First-principles data

Calculations on CsAuF6 (P3m1) with r2SCAN yield a volume of the conventional unit cell (8 atoms) of 171.5 Å³.
Calculations on LaPdCuCd (R3m, no. 160) with PET-OMat-S (machine-learned potential) yield a unit-cell volume (hexagonal axes) of 262.5 Å³ and a number of formula units Z of 3.
With rev-vdW-DF2, we obtain for InGa3S4 (P3m1) a cell volume of 183.7 Å³, a number of atoms in the cell of 8 and a volume per atom of 22.96 Å³.
With r2SCAN, we obtain for Rb2MoO2F4 (Cmc21, no. 36) a cell volume V (Z = 4) of 600.1 Å³ and a volume per atom of 16.67 Å³.
With optB88-vdW, we obtain for vacancy-ordered double perovskite Cs2PtBr6 a volume of the unit cell (36 atoms) of 1214 Å³ and a volume per atom of 33.71 Å³.
Calculations on Sc2PdPt3Zn3 (Cm, no. 8) with PET-OMat-S (machine-learned potential) yield a unit cell volume of 287.3 Å³ and a number of atoms in the cell of 18.
Calculations on LiNi3FeO5 (Cm, no. 8) with r²SCAN+U yield a volume of the unit cell (20 atoms) of 180.6 Å³.
With PET-OMat-S (machine-learned potential), we obtain for rock-salt ScSe (Fm-3m, no. 225) a cell volume V (Z = 4) of 164.7 Å³.
Calculations on cubic Mg3P2 with PBE yield a cell volume V of 1753 Å³, a number of atoms in the cell of 80 and a volume per atom of 21.92 Å³.
With r2SCAN, we obtain for HfGe6C7 (Imm2, no. 44) a unit cell volume (Z = 2) of 350.4 Å³.
Calculations on ScAgHfSe4 (Imma, no. 74) with BLYP yield a cell volume of 748.4 Å³, a number of formula units Z of 4 and a volume per atom of 26.73 Å³.
With PET-OMat-S (machine-learned potential), we obtain for HfZr3Ti4Pd4 (I4mm, no. 107) a unit cell volume of 434.7 Å³ and a number of formula units Z of 2.
Calculations on matlockite-type BaClF (P4/nmm) with r2SCAN yield a volume of the unit cell of 140.5 Å³ and a number of formula units Z of 2.
With r2SCAN, we obtain for Ga3AlAsSb3 (Pmm2, no. 25) a unit-cell volume (8 atoms) of 218.4 Å³.
With SCAN, we obtain for Pt3Cd (Pm-3m, no. 221) a cell volume (Z = 1) of 62.52 Å³.
Calculations on Nb3Ru4Al (I4/mmm, no. 139) with r²SCAN+SOC yield a conventional cell volume (Z = 2) of 242.1 Å³.